Simulation summary

Formula & Symmetry & System & Method & Remark & Result \\
\hline
orthorhombic YSc$_{7}$ & Immm & - & r²SCAN & - & E$_{form}$ 0.05 eV atom⁻¹ \\
P6$_{3}$22 Ni$_{3}$N(0001) grown on Pm-3m ScF$_{3}$(110) & - & - & r²SCAN+rVV10 & this method failed a lab check: work of separation & W$_{sep}$ 0.67 J/m2 \\
NbSi2 on InP(001) & - & - & r²SCAN & - & interfacial energy per unit area (γ$_{int}$) 1.30 J/m2 \\
monoclinic Nb$_{2}$PtSe$_{2}$S$_{4}$ & C2/m & temp. 600 K & r²SCAN+rVV10 & - & median group velocity v$_{g}$ of the heat carriers in the direction of maximum thermal conductivity 2.5 km/s; τ$_{median}$ of heat carriers along the axis of largest κ 5.9 ps \\
orthorhombic FeHPO$_{4}$ & Pnma & - & r²SCAN+U & - & energy above the convex hull 57 meV/atom; calculated density 3.46 g/cc \\
Ta2Mo4B3C & Amm2 & - & r²SCAN & doubtful: the cell and its end members may not have kept one structure & TaMo$_{2}$B$_{2}$–TaMo$_{2}$C$_{2}$ mixing energy (P4/mbm endmembers as reference) 42.21 meV/atom \\
monoclinic Mn$_{2}$PdNi$_{3}$ & P2/m & - & PBEsol+DMFT & - & largest local d moment surviving at long times in the paramagnet 3.595 Bohr magnetons; max. d-shell μ$_{inst}$ 3.739 Bohr magnetons \\
monoclinic Y$_{6}$CS$_{5}$ & C2/m & - & r²SCAN & - & reflectivity at 450 nm 18 %; reflectivity at 550 nm 17 %; reflectivity at 633 nm 58 %; reflectivity at 650 nm 63 % \\
monoclinic MnCl$_{2}$F & C2/m & - & HSE06 & - & largest absolute integrated magnetization in any Mn atomic sphere 3.44 Bohr magnetons \\
monoclinic Y$_{4}$RuAl & C2/c & - & r²SCAN & - & (ρλ)_max (worst transport axis) 43.2 ×10⁻¹⁶ Ω m²; current spin polarization 3 % \\
orthorhombic SrCuP$_{2}$ & Fmm2 & - & r²SCAN & - & imaginary part of the interband dielectric function at 0.5 eV 19; imaginary part of the interband dielectric function at 0.75 eV 15; imaginary part of the interband dielectric function at 1 eV 12; imaginary part of the interband dielectric function at 1.25 eV 9.7; imaginary part of the interband dielectric function at 1.5 eV 8.7; imaginary part of the interband dielectric function at 2 eV 6.9 \\
LiNbO3-type MgSnO$_{3}$ & - & Li-for-Mg substitution & r²SCAN with HSE06 band edges & further charges may be stable & full width at half maximum of the emission band at room temperature for electron capture at charge 0 0.66 eV \\